{"formula": "L12-ordered Fe3Pt", "xc": "RPA@PBEsol", "remark": "doubtful: it includes the strain energy of another functional's geometry", "formation energy [eV/atom]": -0.16}
{"formula": "HfS5SeZr", "sg": "Pm, No. 6", "case": "temp. 300 K", "xc": "r²SCAN+rVV10", "cubic forces at classical thermal displacements percent of harmonic": 16, "four phonon percent of heat carrying phonons scattering": 7, "tunnelling percent of conductivity": 1}
{"formula": "Ba2Ga3Al4Si", "sg": "P-4m2", "xc": "r2SCAN meta-GGA", "permittivity at 633 nm (ε1)": 6.3, "permittivity at 633 nm (ε2)": 29}
{"formula": "Sr2Pd3Sb2", "sg": "C2/m", "xc": "r2SCAN meta-GGA", "absorption of a small sphere in water (400 to 700 nm) [μm²/μm³]": 20, "absorption of a small sphere in water (700 to 1350 nm) [μm²/μm³]": 7.1}
{"formula": "F7LaSn", "sg": "P21, No. 4", "xc": "r2SCAN meta-GGA", "energy above hull [meV/atom]": 6, "cohesive energy [eV/atom]": 4.99, "density [g/cm³]": 4.29, "formation energy with spin-orbit coupling [eV/atom]": -3.509}
{"formula": "chalcopyrite As2CdSn", "xc": "r²SCAN+rVV10", "specific heat at 300 K [J/(g K)]": 0.251}
{"formula": "ScNi3Si2", "sg": "C2/m", "xc": "r2SCAN meta-GGA", "mean Bader charge (Sc) [e]": 1.64, "mean Bader charge (Ni) [e]": -0.58, "mean Bader charge (Si) [e]": 0.05}
{"formula": "HfRu6P4", "sg": "P-6m2", "xc": "r2SCAN meta-GGA", "shear modulus [GPa]": 107, "Young's modulus [GPa]": 284, "Poisson ratio": 0.32, "density [g/cm³]": 10.1, "hydrostatic bulk modulus [GPa]": 266, "universal anisotropy index": 0.14}
{"formula": "cubic TaN(100) on Cu2SnTe3(010)", "xc": "r²SCAN+rVV10", "work of separation [J/m²]": 0.93, "shortest distance across [Å]": 2.83, "contact potential [eV]": -1.60}
{"formula": "BiF7Pb", "sg": "P-1, No. 2", "xc": "GLLB-SC", "remark": "doubtful", "hole mass (harmonic mean over directions) [m_e]": 3.070}
{"formula": "B4Mn3MoV2", "sg": "Amm2, No. 38", "xc": "r²SCAN with spin–orbit coupling", "spin magnetisation [T]": 0.72}
{"formula": "Ni4Sb4Ti3", "sg": "I-42m, No. 121", "xc": "r2SCAN meta-GGA", "highest phonon frequency [cm-1]": 296, "highest longitudinal phonon frequency at gamma [cm-1]": 296, "mean phonon frequency [cm-1]": 196, "Debye temperature of the mean phonon frequency [K]": 376, "widest phonon gap [cm-1]": 11, "zero point energy [meV/atom]": 36.4}
{"formula": "amorphous Ca70Ti30", "xc": "r2SCAN meta-GGA", "remark": "a learned potential made the glass; the alloy has partly unmixed", "harmonic heat capacity (100 K) [J/(g K)]": 0.430, "harmonic heat capacity (150 K) [J/(g K)]": 0.506, "harmonic heat capacity (200 K) [J/(g K)]": 0.539, "harmonic heat capacity (250 K) [J/(g K)]": 0.555, "harmonic heat capacity (300 K) [J/(g K)]": 0.565, "harmonic heat capacity (400 K) [J/(g K)]": 0.575}
{"formula": "ZnGa2Te4", "sg": "P-42m", "case": "holes", "xc": "r²SCAN with spin–orbit coupling", "remark": "The undoped crystal's own electrons and holes change the coefficient by 10 μV/K or more up to 10¹⁸ per cm³ at 900 K, and the second set's often at heavier doping and lower temperature too. Those values hang on the gap, and on giving electrons and holes the same relaxation time. r2SCAN usually makes a gap too narrow. HSE06 gives these bands a gap of 1.08 eV", "Seebeck coefficient at 900 K (doping 1e+18 per cm³) [μV/K]": 242, "Seebeck coefficient at 900 K (doping 1e+19 per cm³) [μV/K]": 450, "Seebeck coefficient at 900 K (doping 1e+20 per cm³) [μV/K]": 268, "Seebeck coefficient at 900 K (doping 1e+21 per cm³) [μV/K]": 117}
{"formula": "O12Sc2V9", "sg": "P-3m1, No. 164", "xc": "r²SCAN+U", "largest atomic moment [μB]": 2.20, "magnetisation [T]": 0.00, "lead of parallel spins over the best other order [meV per magnetic atom]": -245}
{"formula": "C3H5N9", "sg": "P-1, No. 2", "case": "(001)-plane biaxial strain: +1.5%", "xc": "G0W0+BSE", "binding energy of the lowest direct exciton [eV]": 1.671, "energy of the lowest bright exciton [eV]": 5.748, "refractive index at 589 nm with excitons": 1.638}
{"formula": "CdCs2Se4Si", "sg": "C2/c, No. 15", "xc": "r²SCAN+rVV10", "bulk modulus [GPa]": 24}
{"formula": "BaHLuO2", "sg": "Imma, No. 74", "xc": "r2SCAN meta-GGA", "electronic permittivity by r2SCAN": 4.21}
{"formula": "InSnSbSe", "sg": "R3m", "case": "holes", "xc": "r²SCAN with spin–orbit coupling", "remark": "The undoped crystal's own electrons and holes change the coefficient by 10 μV/K or more up to 10²⁰ per cm³ at 300 K, up to 10²⁰ at 600 K and up to 10²¹ at 900 K, and the second set's often at heavier doping and lower temperature too. Those values hang on the overlap, and on giving electrons and holes the same relaxation time. r2SCAN can close a real gap. HSE06 gives these bands no gap", "Seebeck coefficient at 600 K (doping 1e+18 per cm³) [μV/K]": 27, "Seebeck coefficient at 600 K (doping 1e+19 per cm³) [μV/K]": 29, "Seebeck coefficient at 600 K (doping 1e+20 per cm³) [μV/K]": 46, "Seebeck coefficient at 600 K (doping 1e+21 per cm³) [μV/K]": 41}
{"formula": "Sc2Mg3Al3", "sg": "Pm", "xc": "r2SCAN meta-GGA", "volume [Å³/atom]": 19.5}
{"formula": "alpha-Sn", "case": "under uniaxial strain of -3% in the [110] direction", "xc": "PET-MAD-S 1.6 (machine-learned potential)", "energy relative to the unstrained cell [meV/atom]": 5.588, "uniaxial stress, positive in tension [GPa]": -1.598}
{"formula": "chalcopyrite-type P2SiZn", "case": "Cr_Zn center", "xc": "HSE06 hybrid DFT", "transition level above valence band (+1/0) [eV]": 0.34, "transition level below conduction band (+1/0) [eV]": 1.65, "transition level above valence band (0/-1) [eV]": 1.47, "transition level below conduction band (0/-1) [eV]": 0.52}
{"formula": "(3 0 -2) PtSi4Zr4 surface", "sg": "P21/c, No. 14", "xc": "r2SCAN meta-GGA", "work function [eV]": 3.57}
{"formula": "Ba2InPPd6", "sg": "R-3m, No. 166", "xc": "r2SCAN meta-GGA", "interband ε2 (3 eV)": 9.2, "interband ε2 (5 eV)": 4.6}